{"compound": "Ca2CdH6", "space_group": "Fm-3m", "method": "r²SCAN", "lowest optical phonon at the zone centre (negative if imaginary) [cm⁻¹]": -556.1, "birefringence (extraordinary less ordinary index)": 0.000}